First-principles data

## amorphous Al₄₀O₆₀, substitutional iridium impurity at the aluminum site, mean across sites
HSE06 hybrid DFT results
remark: this method missed its lab check; a learned potential made the glass
vertical level position in the gap measured from EV, charge change -1 to 0: 1.97 eV
vertical charge transition level below the CBM, charge -1 to 0: 3.49 eV
vertical level position in the gap measured from EV, charge change -2 to -1: 2.48 eV
vertical charge transition level below the CBM, charge -2 to -1: 2.99 eV